Calculated properties

According to rev-vdW-DF2, Sr7PbO8 in Fm-3m has a unit cell volume of 1106 Å³, a number of formula units Z of 4 and a volume per atom of 17.28 Å³.
According to PET-OMAD-S+D3(BJ) (machine-learned potential), NbO10V3 in Pm has a unit cell volume (14 atoms) of 156.5 Å³ and a volume per atom of 11.18 Å³.
At the r2SCAN meta-GGA level, Be2CaGe2 in I4/mmm shows a unit cell volume (10 atoms) of 159.9 Å³.
According to PET-OMat-S (machine-learned potential), Hg3Te4Zn in Amm2 has a unit cell volume of 560.5 Å³, a number of formula units Z of 2 and a volume per atom of 35.03 Å³.
At the GGA-PBE level, rock-salt PbS shows a unit cell volume of 215.9 Å³ and a number of formula units Z of 4.
At the r2SCAN meta-GGA level, AlBaSn in P-6m2 shows a unit cell volume of 97.72 Å³, a number of atoms in the cell of 3 and a volume per atom of 32.57 Å³.
At the GGA-PBEsol level, In2GaP2As in P3m1 shows a unit cell volume (12 atoms) of 293.9 Å³ and a volume per atom of 24.49 Å³.
At the BEEF-vdW level, Nb3As in Pm-3n shows a unit cell volume (Z = 2) of 136.1 Å³ and a volume per atom of 17.02 Å³.
At the r2SCAN meta-GGA level, SrPtAu in Imma shows a unit cell volume (12 atoms) of 253.6 Å³ and a volume per atom of 21.13 Å³.
According to r2SCAN meta-GGA, CuF6 in R-3 has a unit cell volume (hexagonal axes) of 257.7 Å³ and a number of atoms in the cell of 21.
At the WC level, Pt2Se5TeZr in Cm shows a unit cell volume (18 atoms) of 427.2 Å³.
According to r²SCAN+rVV10, InGaS3 in P-3m1 has a unit cell volume (10 atoms) of 223.3 Å³.
At the HSEsol level, O3W in P6_3cm shows a unit cell volume (Z = 6) of 353.5 Å³.
At the r2SCAN meta-GGA level, ADP (H6NO4P) in I-42d shows a unit cell volume of 414.7 Å³, a number of formula units Z of 4 and a volume per atom of 8.640 Å³.
According to PBE+U, MnO4TiZn in P4_122 has a unit cell volume of 324.2 Å³, a number of formula units Z of 4 and a volume per atom of 11.58 Å³.
According to r2SCAN meta-GGA, tetragonal Mn2Sb has a unit cell volume (6 atoms) of 113.6 Å³ and a volume per atom of 18.93 Å³.
According to r2SCAN meta-GGA, NiRu2Sc3Sn3 in P-62m has a unit cell volume of 163.3 Å³, a number of formula units Z of 1 and a volume per atom of 18.14 Å³.
According to PBE+U, FeInO3Tl in Pnma has a unit cell volume (24 atoms) of 425.8 Å³.
According to r2SCAN meta-GGA, Tc9Al8Ge10 in I4mm has a unit cell volume (54 atoms) of 764.6 Å³.
At the rVV10 level, PdPtSeTe3 in Cm shows a unit cell volume of 300.1 Å³ and a number of atoms in the cell of 12.
According to PET-MAD-S 1.6 (machine-learned potential), As7Ga6NY2 in Amm2 has a unit cell volume of 699.4 Å³ and a number of atoms in the cell of 32.
According to LDA+U, Sr2HfTiO6 in I4/m has a unit cell volume of 247.7 Å³ and a number of formula units Z of 2.
According to MACE-MPA-0 (machine-learned potential), PSeZn in Pmn2_1 has a unit cell volume (6 atoms) of 122.8 Å³.
At the PET-OMAD-S (machine-learned potential) level, Cu2InSe4Tl in I-4 shows a unit cell volume (16 atoms) of 393.5 Å³.